According to r2SCAN meta-GGA, TiCoNiGe (F$\bar{4}$3m, No. 216) has a σ$_{abs}$/V for a small spherical nanoparticle in water at λ = 400–700 nm of 9.1 μm²/μm³ and a σ$_{abs}$/V for a small spherical nanoparticle in water at λ = 700–1350 nm of 5.8 μm²/μm³.
At the r2SCAN meta-GGA level, Mg$_8$NiGa$_2$ (C2/m, No. 12) shows an electric field gradient V$_{zz}$ at Ni of -1.60 ×10²¹ V/m², a Ni quadrupolar asymmetry parameter η$_Q$ of 0.43, a magnitude of C$_Q$(Ni) of 6.25 MHz, a max. NQR freq. (Ni) of 3.22 MHz, an electric field gradient V$_{zz}$ at Ga of 2.89 ×10²¹ V/m² and a Ga quadrupolar asymmetry parameter η$_Q$ of 0.77.
At the r2SCAN meta-GGA level, NiAgAl2 (P4/mmm) shows a plasma frequency of 7.18 eV, an rms band velocity at the Fermi level of 10.9 ×10⁵ m/s, a ρλ of 10.6 ×10⁻¹⁶ Ω m², a minimum plasma energy ħω_p of 7.03 eV, a largest principal plasma frequency of 7.47 eV and a product of bulk resistivity and mean free path (ρ$_{0λ}$) along the optimal axis of 10.5 ×10⁻¹⁶ Ω m².
At the r2SCAN meta-GGA level, Ti$_3$Ag$_2$ (I4/mmm, No. 139) shows a net magnetic moment μ of 0.09 μB per atom.
At the r2SCAN meta-GGA level, Zr5Bi (R32) shows a K$_0$ of 98 GPa.
According to r2SCAN+SOC, electrons in potassium yttrium pyrophosphate (Cmcm, No. 63) has a max. power factor/τ (T = 300 K) of 3.0 ×10¹⁰ W/(m K² s) and a max. power factor/τ (T = 900 K) of 15 ×10¹⁰ W/(m K² s).
According to r2SCAN+rVV10, gallium(I) selenide (P2$_1$/c, No. 14) has an E$_{form}$ of -0.40 eV per atom.
At the r2SCAN meta-GGA level, Ti$_3$Cu$_4$Zn (P4/mmm, No. 123) shows a K$_0$ of 138 GPa.
At the PBEsol+DMFT level, a (10$\bar{1}$0)-oriented RbVBr$_3$ surface (P6$_3$/mmc, No. 194) (19.0 Å thick film) shows a highest long-lived on-site d-electron moment in the paramagnetic (PM) phase of 2.966 Bohr magnetons and a largest instantaneous d-shell moment m$_{inst}$ of 3.051 Bohr magnetons.
At the r2SCAN+U level, Cu$_6$SnO$_8$ (Fm$\bar{3}$m, No. 225) shows a 2p orbital population per O atom (occupied states) of 5.1 and a VBM-referenced center of mass of the occupied O 2p partial DOS of -3.93 eV.
According to r2SCAN meta-GGA, Ta$_6$S (C2/c, No. 15) (at 600 kelvin) has a size of cubic forces relative to harmonic forces in per cent for classical thermal motion of 17, a 4ph percentage of the scattering rate of heat-carrying modes of 6 and a percentage of κ$_{lat}$ carried by phonon coherences of 7.
According to r2SCAN+rVV10, Ge$_{50}$S$_{34}$Ga$_{16}$ glass (remark: a learned potential made the glass) has a Born effective charge averaged over Ga atoms of 2.63 e, a Born effective charge averaged over Ge atoms of 0.77 e and a Born effective charge averaged over S atoms of -2.36 e.
At the HSE06 hybrid DFT level, LaPtP (I41md) shows a computed band-gap energy (incl. SOC) of 0.00 eV.
According to r2SCAN meta-GGA, RuOF$_3$ (P2$_1$2$_1$2$_1$, No. 19) has a slope of ln(magnetic moment) vs. ln(volume) of 0.73 and a bulk modulus (K) of 33.0 GPa.
According to HSE06+SOC, CdTe/Zn0.125Cd0.25Mg0.625Te on CdTe(001) has an electron barrier from CdTe into Zn$_{0.125}$Cd$_{0.25}$Mg$_{0.625}$Te of 0.606 eV, a hole barrier from CdTe into Zn$_{0.125}$Cd$_{0.25}$Mg$_{0.625}$Te of 0.371 eV, a computed band gap of CdTe of 1.27 eV and a computed band gap of Zn$_{0.125}$Cd$_{0.25}$Mg$_{0.625}$Te of 2.24 eV.
At the r2SCAN meta-GGA level, RaTaF$_7$ (P2$_1$/m, No. 11) shows an electron effective mass for density of states calculations of 15 m₀, an effective conduction band density of states (300 K) of 1.4e+21 per cm³, a splitting between the lowest and second-lowest conduction bands of 0.00 eV, a hole effective mass m$_p$* of 11 m₀, a density-of-states mass m$_d$* for holes of 13 m₀ and an effective density of states for holes at T = 300 K of 1.2e+21 per cm³.